DFT results

Task: estimate the r²SCAN result for svyatoslavite (CaAl2Si2O8) (remark: signs depend on the cell's orientation).
Answer: EO coefficient r12 -0.08 pm/V and EO coefficient r41 -0.06 pm/V

Q: What does r²SCAN give for AgGaGeO4 (I-4) (remark: signs depend on the cell's orientation)?
A: The EO coefficient r13 is 1.23 pm/V, the EO coefficient r41 is -0.38 pm/V, the EO coefficient r63 is 0.33 pm/V and the EO coefficient r51 is 0.24 pm/V.

Q: What does r²SCAN give for BiGaO3 (Cm) (remark: signs depend on the cell's orientation)?
A: The EO coefficient r51 is -1.84 pm/V, the EO coefficient r13 is 1.10 pm/V, the EO coefficient r23 is -0.49 pm/V and the EO coefficient r53 is -0.32 pm/V.

Q: What does r²SCAN give for Y3CuSiSe7 (P6_3) (remark: signs depend on the cell's orientation)?
A: The EO coefficient r13 is 0.95 pm/V, the EO coefficient r33 is -0.85 pm/V, the EO coefficient r51 is 0.14 pm/V and the EO coefficient r41 is -0.05 pm/V.

Task: estimate the r²SCAN result for strontium zinc tungsten nitride (SrZn2WN4) (I-42m) (remark: signs depend on the cell's orientation).
Answer: EO coefficient r63 4.66 pm/V and EO coefficient r41 2.74 pm/V

Task: estimate the r²SCAN result for strontium tin oxide (Sr2Sn3O8) (P6_3mc) (remark: signs depend on the cell's orientation).
Answer: EO coefficient r33 1.88 pm/V, EO coefficient r51 -0.30 pm/V and EO coefficient r13 -0.19 pm/V

Task: estimate the r²SCAN result for Zn(N3)2 (C2) (remark: signs depend on the cell's orientation).
Answer: EO coefficient r61 0.30 pm/V and EO coefficient r32 -0.06 pm/V

Q: What does r²SCAN and r²SCAN+rVV10 give for SnGe3Se4 (Pm) (remark: signs depend on the cell's orientation)?
A: The EO coefficient r33 is 4.28 pm/V, the EO coefficient r11 is 1.42 pm/V, the EO coefficient r51 is 0.79 pm/V, the EO coefficient r13 is 0.78 pm/V, the EO coefficient r62 is -0.67 pm/V and the EO coefficient r53 is 0.32 pm/V.